First-principles data

With r2SCAN, we obtain for the (103) surface of CeRu2Si2 [I4/mmm] (ending in Ru over Si) a work function φ of 3.92 eV.